DFT results

rhombohedral ordered Hf₀.₂Ti₀.₈N [R3̄m, #166] was studied in GFN1-xTB (tight binding), where its unit cell volume (hexagonal axes) equals 280.7 Å³ and its number of atoms in the cell equals 30. Within r2SCAN, cubic V₁₂GaCoRh₂ [Fm3̄, #202] is found to have a unit cell volume of 842.5 Å³, a number of atoms in the cell of 64 and a volume per atom of 13.16 Å³. Within r2SCAN+rVV10, tetragonal AgCuHgSnSe₄ [I4̄, #82] is found to have a unit cell volume (Z = 2) of 414.6 Å³. Within PBEsol, Zr2Te [P63/mmc] is found to have a unit cell volume (6 atoms) of 141.3 Å³. Within r2SCAN+U, orthorhombic CrOCl₂ [Immm, #71] is found to have a unit cell volume (8 atoms) of 149.8 Å³. Within r2SCAN, rhombohedral SrGeF₆ [R3̄m, #166] is found to have a unit cell volume (hexagonal axes, 24 atoms) of 297.9 Å³. Within r2SCAN+U, triclinic Ti₈O₁₅ [P1̄, #2] is found to have a unit cell volume (46 atoms) of 488.5 Å³. hexagonal NaSrAs [P6̄2m, #189] was studied in r2SCAN, where its unit cell volume equals 242.5 Å³ and its number of atoms in the cell equals 9. monoclinic K₃Ta₂AsS₁₁ [Cc, #9] was studied in PBE0, where its unit cell volume (68 atoms) equals 1791 Å³. triclinic MgLiCuSiSTe₃ [P1, #1] was studied in HSE06, where its unit cell volume (8 atoms) equals 209.4 Å³. hexagonal La₂Ru₁₂P₇ [P6̄, #174] was studied in r2SCAN, where its unit cell volume (Z = 1) equals 306.8 Å³. HfPt6Si4 [P-6m2] was studied in optB88-vdW, where its unit cell volume (Z = 1) equals 173.1 Å³ and its volume per atom equals 15.74 Å³. Sc6RhBi2 [P-62m] was studied in r2SCAN, where its unit cell volume (Z = 1) equals 209.2 Å³ and its volume per atom equals 23.25 Å³. Al6BAs7 [R3m] was studied in HSE06, where its unit cell volume (hexagonal axes) equals 906.6 Å³ and its number of atoms in the cell equals 42. orthorhombic MoNi₂ [Cmcm, #63] was studied in PBEsol, where its unit cell volume (12 atoms) equals 142.5 Å³ and its volume per atom equals 11.88 Å³. Within r2SCAN, monoclinic HfSnO₄ [P2₁/c, #14] is found to have a unit cell volume of 592.3 Å³ and a number of atoms in the cell of 48.